First-principles data

crystal & symmetry & system & method & remark & formation energy [eV/atom] & measured \\
\hline
cobalt tantalum telluride (Co₂TaTe₂) & P2/m & treated as non-magnetic & r²SCAN+rVV10 & - & -0.23 & - \\
Bi₂O₃ (bismuth oxide) & P4₂/nmc & - & DFT (r2SCAN) & - & -1.27 & Bi2O3 (P21/c): formation enthalpy = -573.9 kJ/mol \\
nickel platinum gallium sulfide (Ni₇PtGa₁₆S₃₂) & Cm & - & r²SCAN+rVV10 & - & -0.72 & - \\
yttrium tungsten nitride (YWN₃) & R3c & - & DFT (r2SCAN) & - & -1.18 & - \\
mercury cadmium telluride (HgCd₃Te₄) & I4̄2m & - & r²SCAN+rVV10 & - & -0.42 & - \\
titanium manganese selenide (TiMn₂Se₆) & P3̄m1 & - & hybrid DFT (HSE06) & doubtful: it includes the strain energy of another functional's geometry & -0.74 & - \\
cubic ZrO2 & Fm-3m & - & revPBE & - & -3.16 & ZrO2 (monoclinic, P21/c): formation enthalpy = -258.5 kcal/mol (298 K) \\
indium aluminum sulfide (InAl₂S₃) & C2/m & - & r²SCAN+D3(BJ) & - & -0.92 & - \\
Au₂Ga₂Se₃S & Fmm2 & - & DFT (PBEsol) & - & -0.05 & - \\
SnGeC & P-3 & - & DFT (r2SCAN) & - & 0.06 & - \\
TaMo7 & C2/m & - & DFT (r2SCAN) & - & -0.07 & - \\
Ca2Hf7O16 & P-31m & - & DFT (r2SCAN) & - & -3.67 & - \\
LaNiGaAl & R3m & - & DFT (r2SCAN) & - & -0.57 & - \\
La-Pd-Al compound LaPdAl & P6̄m2 & - & DFT (PBEsol) & - & -0.69 & - \\
SrSnS3 & Pnma & - & HSE06+D3 & - & -1.35 & - \\
yttrium manganese iron silicide (Y₂Mn₃FeSi₄) & P4̄m2 & - & DFT (LDA) & doubtful: it includes the strain energy of another functional's geometry & -0.68 & - \\